compound  symmetry  system  method  result
C18H10ClN3O3  P-1, triclinic  -  r2SCAN+rVV10  mean electron effective mass 7.60 electron masses
KLiPuBr6  P-31c, trigonal  -  r2SCAN+rVV10  electron mass (in the ab plane) 18 m_e
AlTiW2O8  P-1  -  r2SCAN+U  distance to the next valence band of its spin 0.09 eV
BaAl2ZrO6  P2_1/c, monoclinic  under 5 GPa pressure  DFT-r2SCAN  longest distance from Zr to its first shell of neighbours 2.265 Å; change in volume -3.599 %